With a photodiode's simulation (drift-diffusion, with HSE06's gap and AMSET on r²SCAN's bands), we obtain for SrAl2S4 (space group Cccm, no. 66) a bandwidth (BW) as a photodiode of 4.08 GHz, a bandwidth-efficiency product (BEP) of 4.08 GHz, a saturation current density J_sat of 534.1 A/cm² and a quantum efficiency under 213 nm illumination of 100 %.
With a photodiode's simulation (drift-diffusion, with HSE06's gap and AMSET on r²SCAN's bands), we obtain for MgGaON (space group Pca21) (remark: for evenly absorbed light, since the calculation absorbs none) a bandwidth (BW) as a photodiode of 25.81 GHz and a saturation current density J_sat of 6274.0 A/cm².